Computed values

| crystal | space group | system | method | remark | result |
|---|---|---|---|---|---|
| monoclinic Cm5O4(SeO3)2Br3 | #12 | - | DFT-r2SCAN | - | ΔE_hull 0.0 meV per atom; cohesive energy of the solid 5.40 eV per atom; calculated density 8.26 g/cm3; total moment μ_tot 0.00 μB per formula unit; E_form (SOC) -2.560 eV per atom |
| tetragonal MgBeTe2 | #122 | n-type carriers | r2SCAN with spin–orbit coupling | - | max. power factor/τ (T = 300 K) 7.0 ×10¹⁰ W/(m K² s); max. power factor/τ (T = 600 K) 22 ×10¹⁰ W/(m K² s); max. power factor/τ (T = 900 K) 40 ×10¹⁰ W/(m K² s) |
| Y4IrSi3 | Pmm2 | - | DFT-r2SCAN | - | average volume per atom 21.9 Å^3/atom |
| monoclinic Zn3Sn2Se2Te3 | #12 | - | PET-OMat-S (machine-learned potential) | - | lowest zone-centre optic mode frequency (negative when imaginary) -64.99 cm⁻¹ |
| hexagonal RbMo3Se3 | #176 | positive charge carriers (holes) | HSE06 with spin–orbit coupling | - | S (300 K, doping 1e+18 cm⁻³) 0 μV K⁻¹; S (300 K, doping 1e+19 cm⁻³) 4 μV K⁻¹ |
| amorphous In40Sn23Zn23W14 oxide | - | - | r2SCAN+rVV10 | a learned potential made the glass | vibrational specific heat (harmonic, T = 100 K) 0.169 J/g·K; vibrational specific heat (harmonic, T = 150 K) 0.242 J/g·K; vibrational specific heat (harmonic, T = 200 K) 0.297 J/g·K; vibrational specific heat (harmonic, T = 250 K) 0.338 J/g·K; vibrational specific heat (harmonic, T = 300 K) 0.368 J/g·K; vibrational specific heat (harmonic, T = 400 K) 0.407 J/g·K |
| monoclinic NaAg2GeF8 | #10 | - | r2SCAN+rVV10 shifted to the HSE06 gap | - | calculated blueshift of the absorption onset from the bandgap 0.02 eV; direct absorption edge (α = 10 μm⁻¹) 1.28 eV; direct optical absorption coefficient α at λ = 589 nm 1.7 per μm |
| hexagonal Ni2HfSn | #194 | - | DFT-r2SCAN | - | 450 nm reflectance 45 %; 550 nm reflectance 44 %; 633 nm reflectance 45 %; 650 nm reflectance 45 % |
| LiEu4(CN2)3I3 | P63/mmc | - | DFT-r2SCAN | - | effective mass of electrons 1.80 m₀ |
| amorphous In76Ga24 oxide | - | - | DFT-r2SCAN | a learned potential made the glass | low-frequency dielectric constant 14.547 |
| orthorhombic La2GaTe | #63 | - | r2SCAN+rVV10 | - | calculated density 6.35 g/cm3; energy relative to competing phases 36 meV per atom; cohesive energy of the solid 4.75 eV per atom; electronic DOS g(EF) 0.34 per eV per atom |
| orthorhombic Y2AuAl | #38 | - | DFT-r2SCAN | - | average volume per atom 24.3 Å^3/atom |
| InGa4P5 | R3m | - | DFT-PBEsol | without LO-TO splitting | top zone-centre optical mode 382 cm⁻¹ |
| tetragonal FrLiI2 | #129 | - | DFT-HSE06 | - | calculated lowest direct bandgap 4.77 eV; bandgap calculated with spin–orbit coupling (SOC) 4.31 eV; calculated SOC-corrected minimum direct gap 4.38 eV |
| tetragonal La2NiSb4 | #115 | Sb-121 Mossbauer data | r2SCAN+rVV10 | - | ⟨δ⟩ relative to InSb -0.09 mm/s |
| NbIr3(100)/Au(100) junction | - | - | r2SCAN+rVV10 | - | interfacial work of separation 4.03 J/m²; minimum distance across the interface d_min 2.72 Å; work function difference (NbIr3 minus Au) -0.0903 eV |